Computed values

Y2NiGe3 (P6/mmm), zinc-on-nickel substitution, 1 of 4 replaced
functional: SCAN+rVV10
remark: doubtful: it includes the strain energy of another functional's geometry
substitution energy E_sub: 1.14 eV

Sn3Ge13 (Cm), Si substituting for Sn (site 3 of 3), 1 in 6
functional: DFT-HSE06
remark: doubtful: it includes the strain energy of another functional's geometry
substitution energy E_sub: -0.04 eV

HfTe2 (P63mc), Sc substituting for Hf, 1 in 8
functional: PET-OMat-S (machine-learned potential)
remark: doubtful: it includes the strain energy of another functional's geometry
substitution energy E_sub: -0.56 eV

SrMgPt2Zn (I-4m2), La substituting for Sr, 1 in 5
functional: r2SCAN+SOC
remark: doubtful: it includes the strain energy of another functional's geometry
substitution energy E_sub: -0.75 eV

NaFeH3 (P63/mmc), Li substituting for Fe, 1 in 6
functional: DFT-PBEsol
substitution energy E_sub: -1.39 eV

Au5In (P4/mmm), zinc-on-gold substitution (next to 9 Au and 1 In), 1 of 20 replaced
functional: DFT-HSE06
substitution energy E_sub: -0.47 eV

distrontium cuprate (Immm), cadmium-on-strontium substitution, 1 of 10 replaced
functional: DFT-r2SCAN
substitution energy E_sub: 4.17 eV

HfTi2VN4 (P4mm), molybdenum-on-titanium substitution (site 1 of 2), 1 of 8 replaced
functional: DFT-r2SCAN
remark: doubtful
substitution energy E_sub: 3.28 eV

Co3Pt2Pd2Ni (P-4m2), aluminum-on-cobalt substitution (site 3 of 3), 1 of 12 replaced
functional: DFT-PBEsol
substitution energy E_sub: -2.17 eV

silver tetracyanoborate (P-43m), antimony-on-boron substitution, 1 of 4 replaced
functional: MACE-MPA-0+D3(BJ) (machine-learned potential)
substitution energy E_sub: 3.47 eV

Ti5Ta3C4 (R3m), scandium-on-titanium substitution (site 1 of 3), 1 of 20 replaced
functional: PET-OMAD-S (machine-learned potential)
substitution energy E_sub: 0.53 eV

AgNCO (P21/m), Mg substituting for Ag, 1 in 8
functional: PET-MAD-S 1.6 (machine-learned potential)
remark: doubtful: it includes the strain energy of another functional's geometry
substitution energy E_sub: -2.85 eV

HfCo4Ag (F-43m), lead-on-silver substitution, 1 of 4 replaced
functional: r2SCAN+rVV10
substitution energy E_sub: 0.27 eV

ZrIBr2 (Amm2), tellurium-on-iodine substitution, 1 of 8 replaced
functional: HSE06+D3(BJ)
substitution energy E_sub: 0.92 eV

Pt3In (C2/m), germanium-on-indium substitution, 1 of 8 replaced
functional: DFT-HSE06
substitution energy E_sub: 0.83 eV

Ba2RuIrGa6 (Fm-3m), Ni substituting for Ru, 1 in 4
functional: DFT-PBEsol
remark: doubtful
substitution energy E_sub: 0.46 eV